r²SCAN run on ordered Ta0.5Nb1.5Se (space group C2/m) finished: formation energy = -0.60 eV/atom
r²SCAN run on Sc3AuC (space group Imma) finished: electrons per atom (filled shells, Sc 3d) = 1.8, band centre from the Fermi level (filled shells, Sc 3d) = -1.92 eV, electrons per atom (filled shells, Au 5d) = 9.5, band centre from the Fermi level (filled shells, Au 5d) = -4.84 eV, electrons per atom (filled shells, C 2p) = 3.6, band centre from the Fermi level (filled shells, C 2p) = -2.27 eV
r²SCAN+SOC run on Ca2Zn3Ga4Si (space group C222) finished: density of states within about 0.4 eV of the Fermi level = 0.232 states/eV per atom
HSE run on CuAuTeSe3 (space group P21/m) finished: computed least direct gap = 0.96 eV, computed band gap with spin-orbit coupling = 0.37 eV, computed least direct gap with spin-orbit coupling = 0.93 eV